Calculations on a (0 0 1)-oriented CrBaN3 surface (P2_1/m, monoclinic) (terminated by N over N and Ba) with r2SCAN yield a surface energy of 0.67 J/m².
Calculations on a (1 1 -1)-oriented SnHgAg2Te3S surface (Cm, monoclinic) with r²SCAN+rVV10 yield a surface energy of 0.40 J/m².
Calculations on a (3 3 1)-oriented Ni2Ta4C surface (Fd-3m, cubic) (no spin) with r2SCAN yield a surface energy of 3.17 J/m².
Calculations on the (111) surface of A15 Mo3Ga (Pm-3n) with r2SCAN yield a surface energy of 3.11 J/m².
Calculations on a (1 3 1)-oriented zirconium digermanide surface (Cmcm, orthorhombic) with r2SCAN yield a surface energy of 1.27 J/m².
With r2SCAN, we obtain for a (1 2 1)-oriented Co4Cr surface (I4/m, tetragonal) a surface energy of 2.19 J/m².
With r2SCAN, we obtain for a (10-10)-oriented BiInO2 surface (P6_3/mmc, hexagonal) (8.7 Å film) a surface energy of 0.72 J/m².
With r²SCAN+rVV10, we obtain for a (0 1 1)-oriented Mg2BaSe3 surface (Immm, orthorhombic) (terminated by a half-occupied layer of Ba over Se) a surface energy of 0.59 J/m².
Calculations on a (0 1 1)-oriented copper metavanadate surface (P-1, triclinic) with r2SCAN (remark: perhaps lowered by a distortion) yield a surface energy of 0.49 J/m².
With r2SCAN, we obtain for a (0001)-oriented CrSi2-type niobium digermanide surface a surface energy of 1.86 J/m².
With HISS, we obtain for a (11-20)-oriented ordered Cs0.5K0.5CdSb surface (P-3m1, trigonal) (4.8 Å film) (remark: doubtful: it includes the strain energy of another functional's geometry) a surface energy of 0.32 J/m².
With r²SCAN+rVV10, we obtain for the (021) surface of CsCuThTe3 (Cmcm) a surface energy of 0.44 J/m².
Calculations on a (01-11)-oriented Bi2ScLi3 surface (P-3m1, trigonal) with r2SCAN yield a surface energy of 0.46 J/m².
With r2SCAN, we obtain for a (2 1 0)-oriented cubic zirconium oxysulfide surface a surface energy of 1.06 J/m².
Calculations on a (21-30)-oriented Tb2CTe surface (P6_3/mmc, hexagonal) with r2SCAN yield a surface energy of 0.89 J/m².
With r2SCAN, we obtain for the (001) surface of AgHgSiF7 (I212121) a surface energy of 0.10 J/m².
With r2SCAN, we obtain for the (11-20) surface of BaThSb2 (R-3m) (9.2 Å film) a surface energy of 0.82 J/m².
Calculations on the (101) surface of La3Ta2N6 (I4/mmm) (11.9 Å film) with HSE06 (remark: doubtful: it includes the strain energy of another functional's geometry) yield a surface energy of 1.27 J/m².
Calculations on a (2 1 1)-oriented UCdPb2O8 surface (Pmmm, orthorhombic) with r2SCAN yield a surface energy of 0.75 J/m².
With r2SCAN, we obtain for a (0001)-oriented BiMg2N surface (P6_3/mmc, hexagonal) a surface energy of 0.85 J/m².
With r2SCAN, we obtain for the (111) surface of K2ZnGe2O6 (C2221) a surface energy of 0.80 J/m².
Calculations on a (1 1 2)-oriented SnMgCu2Te4 surface (I-42m, tetragonal) with r²SCAN+rVV10 (remark: may be polar) yield a surface energy of 0.49 J/m².
With r2SCAN, we obtain for a (3 3 1)-oriented Heusler InTiNi2 surface (no spin) a surface energy of 1.84 J/m².
Calculations on a (1 0 0)-oriented KSbO2 surface (Pbcm, orthorhombic) with r²SCAN+rVV10 yield a surface energy of 0.18 J/m².
With r2SCAN, we obtain for a (0001)-oriented Ti3Si surface (P6_3/mmc, hexagonal) a surface energy of 2.07 J/m².
Calculations on a (0 1 0)-oriented Mo4TaTi surface (Cmmm, orthorhombic) (9.5 Å film) with PBEsol yield a surface energy of 4.18 J/m².
With r2SCAN, we obtain for a (0 1 1)-oriented PdNi3Si4 surface (P2_1/m, monoclinic) (no spin) a surface energy of 1.71 J/m².
Calculations on a (0001)-oriented In2Bi2Se5 surface (P-3m1, trigonal) with r²SCAN+rVV10 yield a surface energy of 0.15 J/m².
Calculations on a (3 1 1)-oriented Zn2Zr4S surface (Fd-3m, cubic) with r2SCAN yield a surface energy of 1.61 J/m².
Calculations on a (1 1 6)-oriented BeCP2 surface (I-42d, tetragonal) with r²SCAN+rVV10 (remark: may be polar) yield a surface energy of 1.37 J/m².
Calculations on a (1 0 1)-oriented Sn5GaMg4 surface (P4/mmm, tetragonal) (9.9 Å film) with r2SCAN yield a surface energy of 0.52 J/m².
Calculations on a (1 0 0)-oriented NiCo2TiSi2 surface (Pmn2_1, orthorhombic) (3.6 Å film) with r2SCAN yield a surface energy of 2.16 J/m².